Simulation summary

With DFT (r2SCAN), we obtain for trigonal Ac$_2$H$_2$TeS (P$\bar{3}$m1) a ⟨q$_{Bader}$⟩(Ac) of 1.99 e, a ⟨q$_{Bader}$⟩(H) of -0.67 e, a ⟨q$_{Bader}$⟩(Te) of -1.24 e and a ⟨q$_{Bader}$⟩(S) of -1.40 e.